Q: What does r2SCAN shifted to the HSE06 gap give for lithium calcium copper fluoride (Li4CaCu3F12) (Im-3)?
A: The refractive index extrapolated to infinite wavelength is 1.49, the electronic contribution to the dielectric constant is 2.23, the real part of the complex refractive index at 589 nm is 1.50, the Abbe no. is 83, the E_onset (direct absorption, α = 1/μm) is 5.74 eV and the calculated absorption onset energy minus bandgap is 0.21 eV.

Task: estimate the r2SCAN shifted to the HSE06 gap result for Ba3Cu2Sc2O5S2 (I4/mmm).
Answer: refractive index extrapolated to infinite wavelength 2.23, electronic contribution to the dielectric constant 4.99, real part of the complex refractive index at 589 nm 2.32, long-wavelength Δn 0.036, Δn at 589 nm 0.050 and Abbe no. 18

Task: estimate the r2SCAN+rVV10 shifted to the HSE06 gap result for C6H10Cl4CuN8 (P21/c).
Answer: refractive index extrapolated to infinite wavelength 1.73, electronic contribution to the dielectric constant 2.99, real part of the complex refractive index at 589 nm 1.76, long-wavelength Δn 0.162, Δn at 589 nm 0.161 and Abbe no. 28

Task: estimate the r2SCAN+rVV10 shifted to the HSE06 gap result for C22H26CdN8O6 (P-1).
Answer: refractive index extrapolated to infinite wavelength 1.75, electronic contribution to the dielectric constant 3.05, real part of the complex refractive index at 589 nm 1.78, long-wavelength Δn 0.278, Δn at 589 nm 0.315 and Abbe no. 27

Q: What does r2SCAN+rVV10 shifted to the HSE06 gap give for ZnGa2Te2Se2 (P1)?
A: The refractive index extrapolated to infinite wavelength is 2.81, the electronic contribution to the dielectric constant is 7.90, the real part of the complex refractive index at 589 nm is 3.20, the long-wavelength Δn is 0.080, the Δn at 589 nm is 0.247 and the E_onset (direct absorption, α = 1/μm) is 2.24 eV.

Task: estimate the r2SCAN shifted to the HSE06 gap result for InB3O6 (Ibam).
Answer: refractive index extrapolated to infinite wavelength 1.76, electronic contribution to the dielectric constant 3.08, real part of the complex refractive index at 589 nm 1.78, long-wavelength Δn 0.063, Δn at 589 nm 0.069 and Abbe no. 56

Q: What does r2SCAN shifted to the HSE06 gap give for cesium potassium neptunium oxide (CsK2NpO5) (Immm)?
A: The refractive index extrapolated to infinite wavelength is 1.86, the electronic contribution to the dielectric constant is 3.45, the real part of the complex refractive index at 589 nm is 1.91, the long-wavelength Δn is 0.034, the Δn at 589 nm is 0.012 and the Abbe no. is 20.

Task: estimate the r2SCAN+rVV10 shifted to the HSE06 gap result for Rb2ReI4Br2 (C2/m).
Answer: refractive index extrapolated to infinite wavelength 2.16, electronic contribution to the dielectric constant 4.65, real part of the complex refractive index at 589 nm 2.38, long-wavelength Δn 0.123, Δn at 589 nm 0.220 and E_onset (direct absorption, α = 1/μm) 2.52 eV

Q: What does r2SCAN+U shifted to the HSE06 gap give for magnesium zinc vanadium oxide (Mg14ZnVO16) (Pmmm)?
A: The refractive index extrapolated to infinite wavelength is 1.75, the electronic contribution to the dielectric constant is 3.06, the real part of the complex refractive index at 589 nm is 1.77, the long-wavelength Δn is 0.013, the Δn at 589 nm is 0.016 and the Abbe no. is 53.

Task: estimate the r2SCAN shifted to the HSE06 gap result for AgCuO2 (P63/mmc).
Answer: refractive index extrapolated to infinite wavelength 3.03, electronic contribution to the dielectric constant 9.20, real part of the complex refractive index at 589 nm 3.73, long-wavelength Δn 0.016, Δn at 589 nm 0.000 and E_onset (direct absorption, α = 1/μm) 2.42 eV

Task: estimate the r2SCAN+U+rVV10 shifted to the HSE06 gap result for calcium manganese bromide (Ca2MnBr6) (P-31m).
Answer: refractive index extrapolated to infinite wavelength 1.82, electronic contribution to the dielectric constant 3.31, real part of the complex refractive index at 589 nm 1.86, long-wavelength Δn 0.035, Δn at 589 nm 0.038 and Abbe no. 34

Task: estimate the r2SCAN+rVV10 shifted to the HSE06 gap result for C18H12N2NiS2 (P21/c).
Answer: refractive index extrapolated to infinite wavelength 2.17, electronic contribution to the dielectric constant 4.71, real part of the complex refractive index at 589 nm 2.49, long-wavelength Δn 0.379, Δn at 589 nm 0.504 and E_onset (direct absorption, α = 1/μm) 1.93 eV

Q: What does r2SCAN+rVV10 shifted to the HSE06 gap give for K2BaThTe4 (P2/m)?
A: The refractive index extrapolated to infinite wavelength is 2.40, the electronic contribution to the dielectric constant is 5.77, the real part of the complex refractive index at 589 nm is 2.69, the long-wavelength Δn is 0.158, the Δn at 589 nm is 0.250 and the E_onset (direct absorption, α = 1/μm) is 2.69 eV.

Task: estimate the r2SCAN+rVV10 shifted to the HSE06 gap result for C12H17ClN4O (P-1).
Answer: refractive index extrapolated to infinite wavelength 1.75, electronic contribution to the dielectric constant 3.06, real part of the complex refractive index at 589 nm 1.80, long-wavelength Δn 0.317, Δn at 589 nm 0.381 and Abbe no. 20

Q: What does r2SCAN shifted to the HSE06 gap give for rubidium lead fluoride (Rb2PbF4) (Pbam)?
A: The refractive index extrapolated to infinite wavelength is 1.56, the electronic contribution to the dielectric constant is 2.45, the real part of the complex refractive index at 589 nm is 1.58, the long-wavelength Δn is 0.020, the Δn at 589 nm is 0.021 and the Abbe no. is 42.

Task: estimate the r2SCAN+U shifted to the HSE06 gap result for Ca2CoHfO6 (P21/c).
Answer: refractive index extrapolated to infinite wavelength 2.38, electronic contribution to the dielectric constant 5.64, real part of the complex refractive index at 589 nm 2.59, long-wavelength Δn 0.027, Δn at 589 nm 0.039 and Abbe no. 6.4

Task: estimate the r2SCAN+rVV10 shifted to the HSE06 gap result for C18H38N4O8 (P-1).
Answer: refractive index extrapolated to infinite wavelength 1.59, electronic contribution to the dielectric constant 2.52, real part of the complex refractive index at 589 nm 1.60, long-wavelength Δn 0.108, Δn at 589 nm 0.115 and Abbe no. 65

Q: What does r2SCAN+rVV10 shifted to the HSE06 gap give for Na5H29I2O24 (P-1)?
A: The refractive index extrapolated to infinite wavelength is 1.54, the electronic contribution to the dielectric constant is 2.37, the real part of the complex refractive index at 589 nm is 1.56, the long-wavelength Δn is 0.042, the Δn at 589 nm is 0.046 and the Abbe no. is 43.

Task: estimate the r2SCAN+U shifted to the HSE06 gap result for indium gallium vanadium oxide (In2GaVO6) (R3).
Answer: refractive index extrapolated to infinite wavelength 2.05, electronic contribution to the dielectric constant 4.19, real part of the complex refractive index at 589 nm 2.10, long-wavelength Δn 0.067, Δn at 589 nm 0.077 and E_onset (direct absorption, α = 1/μm) 2.92 eV

Q: What does r2SCAN+rVV10 shifted to the HSE06 gap give for actinium sulfide (AcS2) (P21/c)?
A: The refractive index extrapolated to infinite wavelength is 2.55, the electronic contribution to the dielectric constant is 6.52, the real part of the complex refractive index at 589 nm is 2.73, the long-wavelength Δn is 0.255, the Δn at 589 nm is 0.378 and the E_onset (direct absorption, α = 1/μm) is 3.05 eV.

Task: estimate the r2SCAN shifted to the HSE06 gap result for OsGa2 intermetallic (Fddd).
Answer: refractive index extrapolated to infinite wavelength 4.36, electronic contribution to the dielectric constant 19.0, real part of the complex refractive index at 589 nm 6.37, long-wavelength Δn 0.240, Δn at 589 nm 1.244 and E_onset (direct absorption, α = 1/μm) 1.58 eV

Task: estimate the r2SCAN shifted to the HSE06 gap result for CsUO3Cl (P21/m).
Answer: refractive index extrapolated to infinite wavelength 1.81, electronic contribution to the dielectric constant 3.27, real part of the complex refractive index at 589 nm 1.85, long-wavelength Δn 0.081, Δn at 589 nm 0.098 and Abbe no. 24

Task: estimate the r2SCAN+rVV10 shifted to the HSE06 gap result for rubidium scandium uranium telluride (Rb2Sc2UTe6) (C2/m).
Answer: refractive index extrapolated to infinite wavelength 2.56, electronic contribution to the dielectric constant 6.53, real part of the complex refractive index at 589 nm 3.04, long-wavelength Δn 0.329 and E_onset (direct absorption, α = 1/μm) 1.71 eV

Task: estimate the r2SCAN shifted to the HSE06 gap result for NaLiB2N2H10 (P-1).
Answer: refractive index extrapolated to infinite wavelength 1.54, electronic contribution to the dielectric constant 2.36, real part of the complex refractive index at 589 nm 1.55, long-wavelength Δn 0.009, Δn at 589 nm 0.011 and Abbe no. 51